BaSrZn2O2Se2 (P3m1) by DFT-HSE06 → electronic dielectric constant 4.65, index of refraction 2.16, double refraction 0.218, sub-bandgap reflectance 0.134, optical polarizability 22.9 Å³ per formula unit